Calculated properties

When Li2La2AsI5 [Cmmm] is calculated with r2SCAN+rVV10 (remark: or more), the heaviest principal electron mass is 50 m₀.

When Li5VSi2O9 [P1, no. 1] is calculated with DFT (r2SCAN), the formation enthalpy is -2.63 eV atom⁻¹.

We ran DFT (r2SCAN) on TiWIrAl [F-43m, no. 216] and found that its resistivity ρ at 300 K is 36.1 μΩ-cm.

We ran DFT (r2SCAN) on CsNbMoO6 [Ima2, no. 46] and found that its average volume per atom is 15.8 A^3/atom.

When Ta4V3W6Al3 [Pmm2, no. 25] is calculated with DFT (r2SCAN), the mass per unit volume is 13.63 g cm⁻³, the energy above the convex hull of competing phases is 87 meV per atom, the cohesion energy is 6.64 eV atom⁻¹ and the N(EF) is 0.62 per eV per atom.

We ran DD-RSH-CAM with spin-orbit coupling on PbCO3 [R3m, no. 160] and found that its calculated energy by which the lowest direct gap exceeds the band gap with the DD-RSH-CAM functional is 0.08 eV.

When LaRu2B2 [I4/mmm] is calculated with DFT (r2SCAN), the mass per unit volume is 7.50 g cm⁻³, the energy above the convex hull of competing phases is 63 meV per atom, the cohesion energy is 6.31 eV atom⁻¹ and the N(EF) is 0.44 per eV per atom.

When baddeleyite-type TiO2 (temperature: 300) is calculated with DFT (r2SCAN), the highest principal lattice thermal conductivity (LTC) at 300 K from an r2SCAN phonon BTE calculation is 10.10 W/m-K, the average lattice thermal conductivity κL at 300 K without isotope scattering (Boltzmann transport equation, r2SCAN) is 9.63 W/m-K, the τ_4ph⁻¹/τ_tot⁻¹ for heat-carrying modes (r2SCAN-BTE, T = 300 K) is 4 % and the phonon mean free path at which the normalized cumulative κL reaches 0.5 (BTE with r2SCAN, T = 300 K) is 12.9 nm.